DFT results

| Compound | Symmetry | Case | Functional | Remark | Surface ionization potential (IP) [eV] |
|---|---|---|---|---|---|
| Sc2Zr2O7 | C2/m | (010) surface, 4.4 Å film | HLE17 | - | 7.53 |
| LiSr4B3N6 | Im-3m | (211) surface | r²SCAN | - | 3.79 |
| (110)-oriented K₂AlF₅ surface | P4/mmm, no. 123 | outermost layer a half layer of K, subsurface F, from the bulk band edges | HSE06 | - | 7.06 |
| CsLaP4O12 | P21 | (100) surface, ending in O over half a plane of O and PO, from the bulk band edges | HSE06 | - | 9.29 |
| (110)-oriented melilite-type Ba₂FeGe₂O₇ surface | - | outermost layer GeO, subsurface 2 O, from the bulk band edges | HSE06 | - | 4.84 |
| Cu3Cr4(PO4)6 | P-1 | (01-1) surface, ending in O over half a plane of O, Cu and PO2, from the bulk band edges | r2SCAN+U | - | 6.82 |
| CoC4N2H4Cl2 | Cmmm | (010) surface, ending in 2 H over Cl, from the bulk band edges | r2SCAN+rVV10 | - | 5.60 |
| AuAsO4 | C2/c | (021) surface, ending in O over half a plane of Au and As, from the bulk band edges | r²SCAN | - | 8.20 |
| (010)-oriented Sr₄AlTaO₈ surface | Cmmm, no. 65 | outermost layer Sr₂O₂, subsurface AlTaO₄, from the bulk band edges | r²SCAN | - | 3.86 |
| (110)-oriented xenotime TmPO₄ surface | - | outermost layer 2 O, subsurface TmP, from the bulk band edges | HSE06 | 4f levels left out | 9.18 |
| (001)-oriented ScSe₂ surface | C2/m, no. 12 | 5.2 Å film | HISS | - | 6.24 |
| Pb4Pt3Sn5O24 | P2 | (201) surface | r2SCAN+rVV10 | - | 6.92 |
| (100)-oriented Mg₂AgGaSe₄ surface | I4̄2m, no. 121 | 11.9 Å film | HISS | - | 6.83 |
| (001)-oriented BaMgH₄ surface | Cmcm, no. 63 | outermost layer a half layer of H, subsurface BaMgH, from the bulk band edges | HSE06 | - | 4.90 |
| (110)-oriented Fr₂NiCl₆ surface | Fm3̄m, no. 225 | 3.6 Å film | r²SCAN | - | 6.75 |
| (112̄0)-oriented Ba₆SrZr(BO₃)₆ surface | R3̄, no. 148 | outermost layer a half layer of Ba₂O₂, subsurface Ba, from the bulk band edges | r²SCAN | - | 3.89 |
| Al2TeS2 | I41md | (100) surface, ending in Al over S and Al2Te2S2, from the bulk band edges | HSE06 | - | 5.60 |
| (111̄)-oriented Ba₂LaTaO₆ surface | C2/m, no. 12 | outermost layer O, subsurface 2 Ba, from the bulk band edges | r²SCAN | - | 4.05 |
| CdZn2STe2 | I-4m2 | (100) surface, 4.2 Å film | PBEsol | - | 5.05 |
| KBi2CuS4 | Cmc21 | (100) surface, ending in half a plane of KBi2CuS4 over KBi2CuS4, from the bulk band edges | HSE06 | - | 4.95 |
| (100)-oriented Ga₈SbAs₇ surface | F4̄3m, no. 216 | outermost layer a half layer of Ga, subsurface SbAs₃, from the bulk band edges | r²SCAN | - | 4.68 |
| MgCdZn3O5 | Pna21 | (120) surface | r²SCAN | - | 5.93 |
| (010)-oriented Zn₂WO₄ surface | C2/c, no. 15 | outermost layer 2 O, subsurface 2 Zn, from the bulk band edges | r2SCAN+U | - | 5.74 |
| (101̄)-oriented LaCuW₂O₈ surface | P1̄, no. 2 | outermost layer O, subsurface O, from the bulk band edges | HSE06 | - | 6.38 |
| (100)-oriented CsCaMnCl₆ surface | C2, no. 5 | 3.5 Å film | r²SCAN | - | 7.22 |
| (001)-oriented ScAsSe surface | Pnma, no. 62 | 13.6 Å film | TASK | - | 4.69 |
| (001)-oriented AgBi₃O₂(PO₄)₂ surface | P1, no. 1 | outermost layer O, subsurface BiO, from the bulk band edges | r²SCAN | - | 6.25 |
| Bi2MgO5 | Pbca | (010) surface | r²SCAN | - | 4.84 |
| (001)-oriented CsKO surface | C2/m, no. 12 | 6.8 Å film | LDA | - | 2.02 |
| Cu(OH)F | P21/c | (11-1) surface, ending in F over Cu, from the bulk band edges | r2SCAN+rVV10 | - | 6.70 |
| (0001)-oriented MgPdBr₆ surface | P3̄1c, no. 163 | - | r²SCAN | - | 7.36 |
| (001)-oriented α-WO₃ surface | P4/ncc, no. 130 | outermost layer a half layer of O, subsurface W, 4 O, W and 2 O, from the bulk band edges | HSE06 | - | 9.05 |